Calculated properties

NbMoN (P4/nmm) by PBE → net spin moment 0.00 Bohr magnetons per atom
Al5Co2MnPtNi (Pm), lattice parameters set to Fe5Co2MnPtNi values by r2SCAN (remark: doubtful) → net spin moment 0.12 Bohr magnetons per atom
Sr2ScTaO6 (I4/m) by HSE06 → net spin moment 0.00 Bohr magnetons per atom
ThAlGe (I41md) by r2SCAN → net spin moment 0.00 Bohr magnetons per atom
CaGa2N2 (P63/mmc) by r2SCAN → net spin moment 0.00 Bohr magnetons per atom
Cu2AsPS2 (C222_1) by r2SCAN → net spin moment 0.00 Bohr magnetons per atom
Li2SiAs2 (P-4m2) by r2SCAN → net spin moment 0.00 Bohr magnetons per atom
SrHg2Cd (Fm-3m) by PBEsol → net spin moment 0.00 Bohr magnetons per atom
LiLuIn2 (Fm-3m) by r2SCAN → net spin moment 0.00 Bohr magnetons per atom
KNa2S (P-3m1) by r2SCAN → net spin moment 0.00 Bohr magnetons per atom
rhombohedral Al4C3 (R-3m) by r2SCAN+rVV10 → net spin moment 0.00 Bohr magnetons per atom
K3SiTe3 (C2/m) by r2SCAN+rVV10 → net spin moment 0.00 Bohr magnetons per atom